Calculated properties

r²SCAN predicts that Fe<sub>5</sub>Sb<sub>4</sub>Ti<sub>4</sub> in P-43m (remark: the magnetic order is undecided) has a total magnetization of 5.21 μB per formula unit. HSEsol predicts that As<sub>4</sub>MgSn<sub>2</sub>Zn in I-4 has a net magnetic moment of 0.00 μB/formula unit. HSEsol predicts that CaGa<sub>16</sub>Mg<sub>7</sub>Se<sub>16</sub>Te<sub>16</sub> in C2 has a magnetic moment of 0.00 μB/formula unit. PBE predicts that Cs<sub>7</sub>Fe<sub>4</sub>Te<sub>8</sub> in Cmm2 has a net magnetic moment of 0.97 μB per formula unit. MS2 gives FeMnMoZn in F-43m (remark: doubtful; another spin order may be lower) a magnetic moment per formula unit of 4.96 μB. r2SCANh gives Ag16Hg7PdGe8S32 in P1 (remark: the magnetic order is undecided) a total magnetic moment per formula unit of 2.00 μB. mBJ predicts that Ca<sub>3</sub>CoMnO<sub>6</sub> in R-3c (remark: other calculations of this phase find no net moment) has a magnetic moment of 6.00 μB/formula unit. HSEsol gives BrCuSe<sub>2</sub> in P2<sub>1</sub>/c a total magnetic moment per formula unit of 0.00 μ_B.